First-principles data

We ran a dielectric-dependent hybrid + SOC on the interface of YScO3 with CaHfO3, (001) orientation, at the in-plane lattice constant of KTaO3 and found that its valence band offset (first layer relative to the second layer) is 0.552 eV, its calculated bandgap of the first layer is 6.53 eV and its calculated bandgap of the second layer is 6.70 eV. When the interface of Hg0.125Zn0.375Mg0.5S0.4375Se0.5625 with Ge0.875Si0.125, (110) orientation, at the in-plane lattice constant of Ge is calculated with HSE06 + SOC, the valence band offset (first layer relative to the second layer) is -1.782 eV, the calculated bandgap of the first layer is 2.646 eV and the calculated bandgap of the second layer is 0.767 eV. We ran a dielectric-dependent hybrid + SOC on the interface of NaNbO3 with Y0.5La0.5GaO3, (001) orientation, at the in-plane lattice constant of Y0.5La0.5GaO3 and found that its valence band offset (first layer relative to the second layer) is -0.060 eV, its calculated bandgap of the first layer is 3.539 eV and its calculated bandgap of the second layer is 6.121 eV. We ran HSE06 + SOC on the interface of Ga0.875Al0.125N with Al0.9375In0.0625N, (0001) orientation, at the in-plane lattice constant of GaN (remark: this method failed a lab check: barrier for holes) and found that its valence band offset (first layer relative to the second layer) is 0.426 eV. When the interface of AgNbO3 with NaNb0.75Ta0.25O3, (001) orientation, at the in-plane lattice constant of GdScO3 is calculated with a dielectric-dependent hybrid + SOC, the valence band offset (first layer relative to the second layer) is 0.777 eV, the calculated bandgap of the first layer is 2.27 eV and the calculated bandgap of the second layer is 3.33 eV. We ran HSE06 + SOC on Al0.4375Ga0.5625As/Ge on Ge(110) and found that its valence band offset (first layer relative to the second layer) is -0.875 eV, its calculated bandgap of the first layer is 1.923 eV and its calculated bandgap of the second layer is 0.716 eV. When the interface of β-Ga2O3 with β-AlGa0.5In0.5O3, (001) orientation, at the in-plane lattice constant of β-Al0.75In0.25GaO3 is calculated with a dielectric-dependent hybrid + SOC (remark: this method failed a lab check: barrier for holes), the valence band offset (first layer relative to the second layer) is -0.0647 eV. When β-Al0.75In0.25GaO3/β-Al1.5Ga0.5O3 on β-AlGaO3(001) is calculated with a dielectric-dependent hybrid + SOC (remark: this method failed a lab check: barrier for holes), the valence band offset (first layer relative to the second layer) is 0.326 eV. We ran HSE06 + SOC on the interface of Al0.25Ga0.75As0.375Sb0.625 with Ga0.625In0.375As, (001) orientation, at the in-plane lattice constant of InP and found that its valence band offset (first layer relative to the second layer) is 0.350 eV and its calculated bandgap of the second layer is 0.602 eV. We ran HSE06 + SOC on the interface of Al0.75In0.25N with Ga0.375Al0.625N, (10−10) orientation, at the in-plane lattice constant of Al0.75Ga0.25N (remark: this method failed a lab check: barrier for holes) and found that its valence band offset (first layer relative to the second layer) is 0.106 eV. When the interface of β-In0.5Al0.5GaO3 with β-In0.25Al0.75GaO3, (001) orientation, at the in-plane lattice constant of β-Ga2O3 is calculated with a dielectric-dependent hybrid + SOC (remark: this method failed a lab check: barrier for holes), the valence band offset (first layer relative to the second layer) is 0.198 eV. When Si0.5Ge0.5/Ge0.875Sn0.125 on Ge(001) is calculated with HSE06 + SOC, the valence band offset (first layer relative to the second layer) is -0.541 eV and the calculated bandgap of the first layer is 0.668 eV.